First-principles data

Co3 Ge2 Mn2 Si1 V1 [Amm2], (102) slab | DFT (r2SCAN) | surface energy: 1.79 J/m²
PrNi9Si2 [I41/amd] | DFT (r2SCAN) | electrons per atom (filled shells, Pr 5d): 2.4 | band centre from the Fermi level (filled shells, Pr 5d): -2.85 eV | electrons per atom (filled shells, Ni 3d): 8.9 | band centre from the Fermi level (filled shells, Ni 3d): -1.97 eV | electrons per atom (filled shells, Si 3p): 3.1 | band centre from the Fermi level (filled shells, Si 3p): -4.75 eV
Ag1 Te5 [Cm] | r2SCAN+rVV10 | mean interband ε2 from 800 to 2500 nm: 12
Sc3 Sn1 Zn2 [Cmmm] | DFT (r2SCAN) | reflectance (450 nm): 49 % | reflectance (550 nm): 53 % | reflectance (633 nm): 56 % | reflectance (650 nm): 56 %
Co5 Mg1 O28 P8 [P-1] | r2SCAN+U | elastic constant (C11): 62.8 GPa | elastic constant (C12): 33.8 GPa | elastic constant (C13): 32.1 GPa | elastic constant (C22): 96.3 GPa | elastic constant (C23): 33.2 GPa | elastic constant (C33): 101 GPa
Cu1 Fr1 S3 U1 [Cmcm] | r2SCAN+rVV10 | band centre from the Fermi level (filled shells, S 3p): -3.74 eV
CaMg7Ag5 [Imm2] | DFT (r2SCAN) | mean Bader charge (Ca): 1.36 e | mean Bader charge (Mg): 1.21 e | mean Bader charge (Ag): -1.97 e
Cu1 S2 Sc1 Se1 Sr1 [Cmcm] | HSE06+SOC | undoped conductivity over relaxation time (900 K): 0.00016 ×10¹⁸ per Ω m s
interface of MgSe0.875S0.125 with InP0.4375As0.5625 on CdS0.4375Se0.5625(110) | HSE06+SOC (remark: this method failed a lab check: barrier for electrons) | electron barrier from the first layer into the second: -1.020 eV
TiNb2S6 [P3m1] | r2SCAN+rVV10 | density: 4.02 g/cm³ | energy above competing phases: 4 meV/atom | cohesive energy: 5.42 eV/atom | states at Fermi level: 0.10 per eV per atom
Cr1 P1 Pt4 Rh1 [P4/mmm] | DFT (PBEsol) | net moment: 0.36 μB per atom
Cs3 Cu2 F9 K1 [P-3m1] | DFT (r2SCAN) | energy of formation: -2.48 eV per atom
Fe2 Pd1 V1 [P4/mmm] | r2SCAN+SOC | spin magnetisation: 0.62 T
Cr1 Rh1 V1 [P4/nmm] | DFT (r2SCAN) | interband ε2 (3 eV): 28 | interband ε2 (5 eV): 11
Ba8 Bi5 Se1 [I-4], neutral barium vacancy (9-fold site), 28-atom supercell, referenced to the pure elements | DFT (LDA) (remark: doubtful: it includes the strain energy of another functional's geometry) | defect formation energy: 3.43 eV
PaCm2O6 [Immm] | DFT (r2SCAN) | formation energy with spin-orbit coupling: -3.637 eV/atom | states at Fermi level with spin-orbit coupling: 0.30 per eV per atom
Cs6 I8 Ra1 [R-3] | r2SCAN+rVV10 | volume: 54.4 Å³ per atom
Fe1 P1 Ta4 [P4/mcc] | DFT (r2SCAN) | log moment slope with log volume: 2.52 | hydrostatic bulk modulus: 229 GPa
CsClF6 [R-3m] | DFT (LDA) (remark: without LO-TO splitting) | top optical phonon: 614 cm⁻¹
Co1 La1 Mg1 [Cmcm] | DFT (r2SCAN) | net moment: 0.00 μB per atom
C13H9BrF3N [P21/m] | r2SCAN+rVV10 | energy above hull: 244 meV/atom | cohesive energy: 5.11 eV/atom | density: 1.94 g/cm³
zinc-blende GaAs [F-43m], substitutional boron on the gallium site paired with a gallium-on-arsenic antisite defect | hybrid DFT (HSE06) (remark: B_Ga–Ga_As can rearrange into a lower defect) | net spin moment (charge +1): 1 μB | net spin moment (charge -1): 1 μB
N4 Ti1 Zn2 Zr1 [P2/m] | DFT (PBEsol) | mean electron mass: 0.69 electron masses
CdTeAt [C2/m] | r2SCAN+rVV10 | volume: 38.4 Å³ per atom